First-principles data

diyttrium carbide (Y2C) in Cmcm by r2SCAN -> E_hull 84 meV/atom, cohesive energy E_c 5.62 eV/atom, DOS at E_F 0.42 per eV per atom, bare linear specific-heat coefficient γ_b 2.97 mJ/(mol K²), calculated density 4.45 g/cc
Sc4C2SeS in P-6m2 by r2SCAN -> E_hull 5 meV/atom, cohesive energy E_c 6.07 eV/atom, DOS at E_F 0.04 per eV per atom, bare linear specific-heat coefficient γ_b 0.80 mJ/(mol K²), calculated density 4.12 g/cc